DFT results

When Ga6AlInP8 (Pm) is calculated with GFN1-xTB (tight binding), the cell volume is 362.3 Å³ and the number of formula units Z is 1.
We ran r²SCAN on hexagonal MoCo5 (No. 189) (remark: doubtful) and found that its cell volume is 67.91 Å³ and its number of atoms in the cell is 6.
We ran SevenNet-l3i5 (machine-learned potential) on hexagonal KLuO2 (No. 194) and found that its cell volume is 123.7 Å³ and its number of atoms in the cell is 8.
When triclinic C13H12AgN3O3 (No. 2) is calculated with r2SCAN+rVV10, the cell volume (Z = 2) is 608.0 Å³.
When trigonal ScInGaAl3P6 (No. 143) is calculated with PET-OMat-S+D3(BJ) (machine-learned potential), the cell volume (Z = 1) is 263.1 Å³ and the volume per atom is 21.92 Å³.
We ran r²SCAN on rhombohedral KPa3P4 (No. 166) and found that its cell volume (hexagonal axes, Z = 3) is 593.3 Å³ and its volume per atom is 24.72 Å³.
When rhombohedral Lu3InS6 (No. 146) is calculated with GGA-PBEsol, the cell volume (hexagonal axes) is 685.2 Å³ and the number of atoms in the cell is 30.
We ran HSE06 on triclinic BaSc2Te4O12 (No. 2) and found that its cell volume (19 atoms) is 327.3 Å³.
We ran PET-OMAD-S (machine-learned potential) on Nb2Pt3 (I4/mmm) and found that its cell volume (Z = 2) is 156.9 Å³ and its volume per atom is 15.69 Å³.
We ran GGA-PBE on trigonal SiAl2 (No. 164) and found that its cell volume is 47.09 Å³ and its number of formula units Z is 1.
When tetragonal ScPd2Si2 (No. 139) is calculated with r²SCAN, the cell volume (10 atoms) is 160.0 Å³ and the volume per atom is 16.00 Å³.
We ran WC on monoclinic In3BP2Sb2 (No. 8) and found that its cell volume (16 atoms) is 410.0 Å³ and its volume per atom is 25.62 Å³.